DFT (PBEsol) predicts that CdHg3S2Te2 [#160] has an elastic stiffness constant C44 of 11.67 GPa, a polycrystalline Poisson's ratio ν (Hill average) of 0.367, a polycrystalline longitudinal sound velocity of 3.022 km s⁻¹, a polycrystalline transverse sound velocity of 1.386 km s⁻¹ and an elastic Debye temperature θD of 150.2 K. SevenNet-0 (machine-learned potential) gives La3ZnN [#123] an elastic stiffness constant C44 of 21.62 GPa, a polycrystalline Poisson's ratio ν (Hill average) of 0.357, a polycrystalline longitudinal sound velocity of 3.354 km s⁻¹, a polycrystalline transverse sound velocity of 1.579 km s⁻¹ and an elastic Debye temperature θD of 180.4 K. GFN1-xTB (tight binding) gives ordered Ga0.8Al0.2N [#160] an elastic stiffness constant C44 of 47.90 GPa, a polycrystalline Poisson's ratio ν (Hill average) of 0.267, an empirically estimated Vickers hardness of 8.128 GPa, a polycrystalline longitudinal sound velocity of 5.894 km s⁻¹, a polycrystalline transverse sound velocity of 3.323 km s⁻¹ and an elastic Debye temperature θD of 470.4 K. PET-MAD-S 1.6 (machine-learned potential) predicts that RbAgZrF6 [#149] has an elastic stiffness constant C44 of 10.89 GPa, a polycrystalline Poisson's ratio ν (Hill average) of 0.370, a polycrystalline longitudinal sound velocity of 2.992 km s⁻¹, a polycrystalline transverse sound velocity of 1.361 km s⁻¹ and an elastic Debye temperature θD of 167.6 K. HSE06 hybrid DFT gives Cs2K2CdP2 [#166] an elastic stiffness constant C44 of 4.51 GPa, a polycrystalline Poisson's ratio ν (Hill average) of 0.312, a polycrystalline longitudinal sound velocity of 2.809 km s⁻¹, a polycrystalline transverse sound velocity of 1.467 km s⁻¹ and an elastic Debye temperature θD of 141.3 K. DFT (PBEsol) predicts that ZrCdZn2 [#216] has an elastic stiffness constant C44 of 26.80 GPa, a direction-averaged ωp of 4.054 eV, a product of resistivity and electron mean free path, averaged over directions of 17.54 10⁻¹⁶ Ω m², a polycrystalline Poisson's ratio ν (Hill average) of 0.409, a polycrystalline longitudinal sound velocity of 3.983 km s⁻¹ and a polycrystalline transverse sound velocity of 1.563 km s⁻¹. MACE-MPA-0 (machine-learned potential) gives Sr8Ag [#139] an elastic stiffness constant C44 of 12.23 GPa and a polycrystalline Poisson's ratio ν (Hill average) of 0.325. DFT (PBEsol) predicts that CuAsN2 [#122] has an elastic stiffness constant C44 of 86.09 GPa, a polycrystalline Poisson's ratio ν (Hill average) of 0.321, a polycrystalline longitudinal sound velocity of 6.455 km s⁻¹, a polycrystalline transverse sound velocity of 3.314 km s⁻¹ and an elastic Debye temperature θD of 495.3 K. SevenNet-l3i5 (machine-learned potential) predicts that LaScS2 [R-3m] has an elastic stiffness constant C44 of 58.97 GPa, a polycrystalline Poisson's ratio ν (Hill average) of 0.333, a polycrystalline longitudinal sound velocity of 5.482 km s⁻¹, a polycrystalline transverse sound velocity of 2.745 km s⁻¹ and an elastic Debye temperature θD of 331.1 K. PET-OMAD-S (machine-learned potential) predicts that SrCu2Al3 [P6/mmm] has an elastic stiffness constant C44 of 57.61 GPa, a polycrystalline Poisson's ratio ν (Hill average) of 0.231, a polycrystalline longitudinal sound velocity of 5.545 km s⁻¹, a polycrystalline transverse sound velocity of 3.279 km s⁻¹ and an elastic Debye temperature θD of 415.5 K.